{"formula": "Sn₅Se₇", "sg": "P2₁/m, #11", "xc": "DFT-r2SCAN", "volume of the conventional unit cell (24 atoms) [Å³]": 789.1}
{"formula": "Ba2PbScTi2O9", "sg": "P-3m1", "xc": "MACE-MPA-0 (machine-learned potential)", "volume of the unit cell (15 atoms) [Å³]": 201.6, "volume per atom [Å³]": 13.44}
{"formula": "ZnHg₂SeTe₂", "sg": "Imm2, #44", "xc": "SOGGA11", "cell volume V [Å³]": 404.8, "number of atoms in the cell": 12, "volume per atom [Å³]": 33.74}
{"formula": "La2(SeO3)3", "sg": "Cc", "xc": "DFT-r2SCAN", "cell volume (Z = 4) [Å³]": 860.7}
{"formula": "Au₃Ag", "sg": "P3̄m1, #164", "xc": "DFT-r2SCAN", "volume of the conventional unit cell [Å³]": 69.86, "number of atoms in the cell": 4}
{"formula": "K2Ba3Sr3", "sg": "R3m", "xc": "SevenNet-l3i5 (machine-learned potential)", "unit cell volume (hexagonal axes) [Å³]": 1423, "number of formula units Z": 3, "volume per atom [Å³]": 59.27}
{"formula": "Pt₅V", "sg": "Cmmm, #65", "xc": "BEEF-vdW", "unit cell volume (Z = 2) [Å³]": 185.0}
{"formula": "In₃CoBi₁₂O₂₈", "sg": "C2, #5", "xc": "DFT-r2SCAN", "unit cell volume (Z = 2) [Å³]": 1260, "volume per atom [Å³]": 14.32}
{"formula": "Pd₁₀LaCa₁₀F₆₃", "sg": "P3, #143", "xc": "DFT-PBEsol", "unit cell volume (168 atoms) [Å³]": 2513, "volume per atom [Å³]": 14.96}
{"formula": "SnTi₃", "sg": "Pm3̄m, #221", "xc": "DFT-r2SCAN", "cell volume (4 atoms) [Å³]": 71.70}
{"formula": "CoMnSi", "sg": "Pnma, #62", "xc": "DFT-PBEsol", "cell volume [Å³]": 136.9, "number of atoms in the cell": 12}
{"formula": "Sn₅In₂Zn₅N₁₂", "sg": "Pc, #7", "xc": "r2SCAN+rVV10", "unit cell volume [Å³]": 657.6, "number of atoms in the cell": 48, "volume per atom [Å³]": 13.70}
{"formula": "Ru₃Ti₃C₄", "sg": "P3m1, #156", "xc": "DFT-PBEsol", "volume of the unit cell [Å³]": 120.2, "number of atoms in the cell": 10, "volume per atom [Å³]": 12.02}
{"formula": "GaBP₂", "sg": "R3m, #160", "xc": "PET-OMAD-S (machine-learned potential)", "unit cell volume (hexagonal axes) [Å³]": 186.6, "number of atoms in the cell": 12}
{"formula": "VZr₂HfN₄", "sg": "P3m1, #156", "xc": "r2SCAN+SOC", "cell volume V [Å³]": 88.71, "number of atoms in the cell": 8}
{"formula": "WSi", "sg": "Cmmm, #65", "xc": "LAK", "conventional cell volume (4 atoms) [Å³]": 58.26}
{"formula": "Ta₉O₂₅P", "sg": "I4̄, #82", "xc": "DFT-HSE06", "cell volume V [Å³]": 932.4, "number of formula units Z": 2}
{"formula": "Al₂MnNb", "sg": "Imm2, #44", "xc": "HISS", "cell volume (Z = 2) [Å³]": 110.2}
{"formula": "ThCu₂CaS₄", "sg": "P3̄m1, #164", "xc": "DFT-r2SCAN", "unit cell volume (Z = 1) [Å³]": 171.6, "volume per atom [Å³]": 21.45}
{"formula": "GaInSTe", "sg": "Fmmm, #69", "xc": "PET-OMat-S (machine-learned potential)", "cell volume [Å³]": 904.1, "number of formula units Z": 8}
{"formula": "HgCd3P2I2", "sg": "P21", "xc": "DFT-r2SCAN", "conventional cell volume [Å³]": 528.3, "number of atoms in the cell": 16, "volume per atom [Å³]": 33.02}
{"formula": "Pb₂STe", "sg": "C2/m, #12", "xc": "PET-OMat-S (machine-learned potential)", "volume of the conventional unit cell [Å³]": 600.2, "number of formula units Z": 4}
{"formula": "AlTlO₂", "sg": "Fd3̄m, #227", "xc": "PET-MAD-S 1.6 (machine-learned potential)", "volume of the unit cell (32 atoms) [Å³]": 511.9, "volume per atom [Å³]": 16.00}
{"formula": "Mn₂Ge₃O₈", "sg": "P4₃32, #212", "xc": "r2SCAN+U", "volume of the unit cell [Å³]": 589.7, "number of atoms in the cell": 52, "volume per atom [Å³]": 11.34}